According to r²SCAN, cubic ScHfPtPd (F-43m) has a unit-cell volume (Z = 4) of 287.3 Å³.
At the r2SCAN+rVV10 level, α-NaAlO2 (R-3m) shows a cell volume (hexagonal axes, Z = 3) of 111.7 Å³ and a volume per atom of 9.310 Å³.